Computed values

| Formula | Space group | Functional | Result |
|---|---|---|---|
| ScRu4Sn6 | I-42m | r2SCAN | bare plasma frequency ω_pl 1.49 eV; square root of the mean-square Fermi velocity 1.55 ×10⁵ m/s; ρ_0 × λ 39.1 ×10⁻¹⁶ Ω m²; minimum plasma frequency 1.38 eV; highest plasma frequency ω_p in any direction 1.55 eV; ρ × λ (best axis) 38.3 ×10⁻¹⁶ Ω m² |
| Ga2Te2Se | Cc | r2SCAN+rVV10 | V_zz(Se) -33.3 ×10²¹ V/m²; asymmetry parameter of the electric field gradient at Se 0.44 |